First-principles data

Formula & Space group & Functional & Result \\
\hline
TaNb2C3 & P4/nmm & PBEsol & unit cell volume (Z = 2) 131.9 Å³ \\
monoclinic RuNd2NaO6 & P21/c, monoclinic & r2SCAN & unit cell volume (20 atoms) 257.8 Å³; volume per atom 12.89 Å³ \\
rhombohedral NpAc6O12 & R-3, rhombohedral & r2SCAN & unit cell volume (hexagonal axes) 1040 Å³; number of atoms in the cell 57 \\
orthorhombic Pt2K2Ge & C2221, orthorhombic & r2SCAN & conventional cell volume 493.6 Å³; number of formula units Z 4 \\
C15 ZrZn2 & Fd-3m & PET-OMat-S (machine-learned potential) & cell volume V (24 atoms) 406.9 Å³; volume per atom 16.96 Å³ \\
rhombohedral TiGeO3 & R-3, rhombohedral & r2SCAN & unit-cell volume (hexagonal axes) 435.3 Å³; number of formula units Z 6 \\
ScTa2Ru3 & P4/mmm & r2SCAN & unit cell volume (Z = 1) 95.34 Å³ \\
monoclinic Ga3V2Nb & C2/m, monoclinic & HISS & cell volume 174.2 Å³; number of atoms in the cell 12; volume per atom 14.52 Å³ \\
hexagonal CdSe & - & r2SCAN & cell volume 115.7 Å³; number of atoms in the cell 4 \\
BiAsTe3 & P21/m & r2SCAN+rVV10 & volume of the conventional unit cell 328.4 Å³; number of formula units Z 2 \\
monoclinic V2NbS6 & C2/m, monoclinic & r2SCAN+rVV10 & unit cell volume 341.8 Å³; number of formula units Z 2; volume per atom 18.99 Å³ \\
CoSn4 & P4/nbm & r2SCAN+rVV10 & unit cell volume 219.1 Å³; number of formula units Z 2 \\
Ruddlesden-Popper Sr2TiO4 & I4/mmm & PBEsol & unit-cell volume 188.1 Å³; number of atoms in the cell 14 \\
tetragonal Ag6GeSO8 & I41/amd, tetragonal & MACE-MPA-0 (machine-learned potential) & cell volume V 941.4 Å³; number of atoms in the cell 64 \\
Mg3HfZrTiN6 & C2 & MACE-MPA-0 (machine-learned potential) & cell volume 263.7 Å³; number of formula units Z 2 \\
tetragonal Pb2NCl & P-4m2, tetragonal & PET-OMat-S (machine-learned potential) & conventional cell volume 109.1 Å³; number of atoms in the cell 4; volume per atom 27.29 Å³ \\